scheelite-type lutetium orthovanadate by PBEsol -> cell volume 268.5 Å³, number of formula units Z 4
In3AlGaP5 [Pm] by GFN1-xTB (tight binding) -> unit cell volume (20 atoms) 488.1 Å³
2H-zinc selenide by PBEsol -> unit cell volume 89.24 Å³, number of atoms in the cell 4
Rh [Amm2] by r2SCAN -> unit cell volume (32 atoms) 474.2 Å³
cubic ordered Sn0.625Si0.375 [P-43m] by PBEsol -> volume of the unit cell (8 atoms) 230.7 Å³
rhombohedral lithium aluminum disulfide (LiAlS2) [R-3m] by HSE06 -> volume of the unit cell (hexagonal axes) 189.1 Å³, number of atoms in the cell 12
trigonal ordered CuGa0.5Al0.5O2 [P-3m1] by rSCAN -> unit cell volume 83.94 Å³, number of atoms in the cell 8
monoclinic C5H13Cl3N2Mg [P2_1] by SevenNet-0+D3(BJ) (machine-learned potential) -> unit-cell volume (Z = 2) 510.4 Å³